PbSnSe₃ in P4/mbm
functional: MACE-MPA-0 (machine-learned potential)
elastic constant C11: 43.04 GPa
elastic constant C12: 62.14 GPa
elastic constant C13: 26.37 GPa
elastic constant C33: 82.46 GPa
elastic constant C44: 16.88 GPa

C8H8N2S in P-1
functional: r2SCAN+rVV10
mean Bader basin volume (C): 9.6 Å³
mean Bader basin volume (H): 6.3 Å³
mean Bader basin volume (N): 15.8 Å³
mean Bader basin volume (S): 25.7 Å³

Fe₃Co₄Ga in Im3̄m
functional: r2SCAN
density: 8.56 g/cm³
energy above competing phases: 20 meV/atom
cohesive energy: 4.69 eV/atom
states at Fermi level: 0.18 per eV per atom

LaY₂Ni in Cmcm
functional: r2SCAN
net magnetic moment: 0.2 μB/atom

Hf2Ge in I4/mcm, +1.6% biaxial strain in the (110) plane
functional: r2SCAN+SOC
remark: doubtful
density of states within about 0.2 eV of the Fermi level: 0.371 states/eV per atom

Nd2CuO4-type La₂PdO₄
functional: PET-OMat-S (machine-learned potential)
lowest optical phonon at the zone centre (negative if imaginary): -92.43 cm⁻¹

Hf₂TiO₆ in Pbcn
functional: HSE06
calculated least direct gap: 5.15 eV

Y₈BiMn₇O₂₄ in P1̄
functional: r2SCAN+U
net magnetic moment: 0.7 μB/atom

L12 TaCo3 in Pm-3m, +1.5% biaxial strain in the (001) plane
functional: rev-vdW-DF2
density of states within about 0.2 eV of the Fermi level: 0.965 states/eV per atom
mean Fermi velocity: 2.520 10⁵ m/s
energy relative to the unstrained cell: 6.502 meV/atom
mean in-plane stress, positive in tension: 5.628 GPa

BaAu₂SiSeS₃ in P1
functional: r2SCAN+rVV10
field gradient Vzz (Ba): -7.77 ×10²¹ V/m²
field gradient's asymmetry (Ba): 0.67
quadrupole coupling size (Ba): 44.3 MHz
highest NQR line (Ba): 23.8 MHz
field gradient Vzz (Si): 0.60 ×10²¹ V/m²
field gradient's asymmetry (Si): 0.58

rutile tin dioxide in P4₂/mnm, point defect Se_O, at the chemical potential limit most favorable to the defect
functional: r2SCAN with HSE06 band edges
formation energy with Fermi level at valence band top (charge +3): -0.34 eV
formation energy with Fermi level at valence band top (charge 0): 3.67 eV

K₄P₂S₆·4H₂O(010) in P2₁/c, top layer K, then KS, from the bulk band edges
functional: HSE06
surface ionization energy: 5.2 eV

SrMg₂Au₂In in P3̄m1
functional: r2SCAN
absorption of a small sphere in water (400 to 700 nm): 14 μm²/μm³
absorption of a small sphere in water (700 to 1350 nm): 5.2 μm²/μm³

TiCu2P in I41/amd, neutral Ti vacancy, Ti-rich
functional: r2SCAN
unrelaxed formation energy: 2.47 eV
change of net moment: 0.0 μB

stannite CuZn₂InS₄, absolute temperature 600 K
functional: r2SCAN
lattice thermal conductivity (a): 5.6 W/(m K)
lattice thermal conductivity (b): 5.6 W/(m K)
lattice thermal conductivity (c): 5.6 W/(m K)

Ag2CoCl4 in I-42m
functional: r2SCAN+U+rVV10
energy above hull: 75 meV/atom
density: 4.08 g/cm³

Mg₃Au₄Al in P4/mmm
functional: r2SCAN
elastic constant (C11): 166 GPa
elastic constant (C12): 51.8 GPa
elastic constant (C13): 92.5 GPa
elastic constant (C33): 117 GPa
elastic constant (C44): 57.5 GPa
elastic constant (C66): 16.4 GPa

SrCaN in P21/m
functional: r2SCAN+rVV10
elastic constant (C44): 1.0 GPa
elastic constant (C55): 2.7 GPa
elastic constant (C66): 31.0 GPa
elastic constant (C15): 0.2 GPa
elastic constant (C25): -1.2 GPa
elastic constant (C35): 1.6 GPa

Pnma CoB(001) on Fm-3m TaN(100)
functional: r2SCAN+rVV10
work of separation: 3.66 J/m²
shortest distance across: 1.90 Å
contact potential: 1.87 eV

LaHCl2 in P63/mmc
functional: r2SCAN
electronic permittivity by r2SCAN: 3.65

Mg₂Ni₃Sn in R3̄m
functional: r2SCAN
unscreened plasma energy of free electrons: 4.02 eV
least unscreened plasma energy over polarisations: 3.01 eV
lowest plasmon: 14.94 eV
plasmonic quality −ε1/ε2 at 633 nm: 0.50
sunlight absorbed by an opaque piece: 38 %
daylight through a 10 nm film: 33 %

a-Si₀.₅₉Sr₀.₃₃Ca₀.₀₈O₀.₆₅N₀.₆₃
functional: r2SCAN+rVV10
remark: a learned potential made the glass; this method failed its lab check; its conductivities tend to be low
Allen-Feldman thermal conductivity (600 K): 0.796 W/(m K)

Pd3Al2 in I4/mmm
functional: r2SCAN
interband ε2 (0.5 eV): 56
interband ε2 (0.75 eV): 20
interband ε2 (1 eV): 18
interband ε2 (1.25 eV): 13
interband ε2 (1.5 eV): 9.7
interband ε2 (2 eV): 6.3

Au₅Sn in Cmmm
functional: r2SCAN
permittivity at 633 nm (ε1): -18
permittivity at 633 nm (ε2): 15